{"compound": "monoclinic LaCuSe2", "space_group": "P2_1/c", "method": "r2SCAN+rVV10", "Vzz(La) [×10²¹ V/m²]": 8.13, "lanthanum electric field gradient (EFG) asymmetry parameter": 0.97, "abs(CQ) for La [MHz]": 40.5, "highest-frequency La NQR line [MHz]": 7.81, "Vzz(Cu) [×10²¹ V/m²]": 1.20, "copper electric field gradient (EFG) asymmetry parameter": 0.04}
{"compound": "Au6InSn", "space_group": "I4/mmm", "method": "r²SCAN", "bulk resistivity times mean free path along the axis where the product is largest [×10⁻¹⁶ Ω m²]": 11.7}
{"compound": "monoclinic BaCoGe", "space_group": "C2/m", "method": "r²SCAN", "Ba 5d PDOS at EF (states/eV/Ba atom)": 0.19, "Co 3d PDOS at EF (states/eV/Co atom)": 0.57, "Ge 4s PDOS at EF (states/eV/Ge atom)": 0.014, "Ge 4p PDOS at EF (states/eV/Ge atom)": 0.23}
{"compound": "hexagonal Y6CoBi2", "space_group": "P-62m", "method": "revTPSS", "total magnetic moment per atom [Bohr magnetons per atom]": 0.00}
{"compound": "a-Ge33Te8Se59", "method": "r2SCAN with HSE06's shift", "remark": "a learned potential made the glass", "refractive index at a wavelength of 1550 nm": 2.669}
{"compound": "YHf2NiCu2Al3", "space_group": "Amm2", "method": "r²SCAN", "bulk modulus B [GPa]": 124}
{"compound": "(100)-oriented tetragonal TiSiSb surface", "space_group": "P4/nmm", "system": "5.4 Å thick", "method": "r²SCAN", "nearest-neighbor distance averaged over all atoms [Å]": 2.658, "slab thickness between the outermost nuclei [Å]": 3.892, "shortest interatomic contact [Å]": 2.476}
{"compound": "tetragonal AgCuPO4", "space_group": "I-4", "system": "for T = 300 K", "method": "r²SCAN", "third- to second-order force ratio F3/F2 in percent at classical thermal displacements": 15, "4ph percentage of the scattering rate of heat-carrying modes": 21, "coherence contribution to lattice thermal conductivity in percent": 10}